First-principles data

SCAN+rVV10 predicts that ordered Zn$_{0.375}$Cd$_{0.625}$S (space group Pm) (remark: doubtful: it includes the strain energy of another functional's geometry) has an enthalpy of mixing ΔH$_{mix}$ from the R3m end members CdS and ZnS of 18.06 meV atom⁻¹.